Simulation summary

Within r²SCAN, Rb2YPuO6 (space group Fm-3m) is found to have a maximum phonon wavenumber of 752 cm^-1, a ⟨ωph⟩ of 266 cm^-1, a Debye temperature from the first moment of the phonon density of states of 510 K, a maximum phonon gap of 88 cm^-1, a zero-point energy of 49.4 meV/atom and a specific heat at constant volume at 298 K of 0.353 J/(g K).
LaSF (space group P4/nmm) was studied in r²SCAN, where its maximum phonon wavenumber equals 398 cm^-1, its maximum ωLO(Γ) equals 395 cm^-1, its ⟨ωph⟩ equals 198 cm^-1, its Debye temperature from the first moment of the phonon density of states equals 379 K, its maximum phonon gap equals 0 cm^-1 and its zero-point energy equals 36.8 meV/atom.